DFT (r2SCAN) run on (415̄0) Ga₁₃SbAs₇P₇ surface (R3, no. 146) (remark: may be polar) finished: surface energy = 0.67 J/m²
hybrid DFT (HSE06) run on (100) Hf₂Si surface (I4/mcm, no. 140), 6.5 Å thick layer (remark: doubtful: it includes the strain energy of another functional's geometry) finished: surface energy = 2.79 J/m²